r2SCAN+rVV10 gives NiTeZn in #160 a volume of 19.2 Å³/atom.